DFT results

formula  symmetry  system  functional  binding energy below the valence band edge [eV]
K2BaMnV2O8  P-3m1, no. 164  K 2p3/2 core electrons  r2SCAN+U  293.22